First-principles data

## ZrAuTl in F-43m
the relaxation of a second structure type (r²SCAN) results
calculated Kohn–Sham gap of the ZrBeSi-type polymorph relative to the original structure: -0.45 eV
volume difference of the ZrBeSi-type polymorph relative to the original structure: -8.5 %